DFT results

r2SCAN meta-GGA run on chalcopyrite AgGaS2 (space group I-42d) finished: modulus of hydrostatic compression at a temperature of 300 K = 66 GPa, constant-pressure heat capacity at room temperature = 91.6 J/(mol K), specific heat (300 K) = 0.378 kJ/(kg K) [experiment: bulk modulus 60 GPa (chalcopyrite), heat capacity 97.6 J/(mol K) (292 K)]
r2SCAN+rVV10 run on CdZnTe2 (space group P-4m2) finished: modulus of hydrostatic compression at a temperature of 300 K = 46 GPa, constant-pressure heat capacity at room temperature = 97.2 J/(mol K), specific heat (300 K) = 0.225 kJ/(kg K)